First-principles data

tetragonal AgAlSiO4 in I-4, No. 82 by DFT (r2SCAN) -> NN Si–O separation 1.63 Å, NN Al–O separation 1.75 Å, NN Ag–O separation 2.42 Å
Bi2SbS4Cl in C2/m by r2SCAN+rVV10 -> NN Bi–S separation 2.70 Å, NN Sb–S separation 2.71 Å, NN Bi–Cl separation 3.15 Å
cubic Ra3AsBr3 in Pm-3m, No. 221 by r2SCAN+rVV10 -> NN Ra–As separation 3.39 Å, NN Ra–Br separation 3.39 Å
cubic VMnFeSi in F-43m, No. 216 by DFT (r2SCAN) -> NN Mn–Si separation 2.42 Å, NN V–Fe separation 2.42 Å, NN V–Mn separation 2.42 Å